Calculations on Y4PdNi2Zn (R-3m) with HISS+SOC yield a unit cell volume (hexagonal axes) of 499.7 Å³ and a number of formula units Z of 3.

With DFT-r2SCAN, we obtain for MgZn3O4 (Pmn21) a volume of the conventional unit cell of 189.0 Å³ and a number of formula units Z of 2.

With DFT-PBE, we obtain for TiLu₃H₈ (Pm-3m) a cell volume of 115.3 Å³ and a number of formula units Z of 1.

Calculations on α-quartz SiO₂ (P3₁21) with DFT-PBE yield a unit cell volume (9 atoms) of 120.0 Å³ and a volume per atom of 13.34 Å³.